First-principles data

r2SCAN run on rhombohedral Mg₂HfTi (R3m) finished: modulus of rigidity = 41.0 GPa, modulus of elasticity in tension = 102 GPa, Poisson ratio = 0.25, theoretical density = 5.41 g/cm^3, bulk modulus of elasticity = 67.5 GPa, universal elastic anisotropy (A_U) = 0.98